According to DFT-r2SCAN, VCoP (Pnma) has a ΔEf of -0.8 eV atom⁻¹.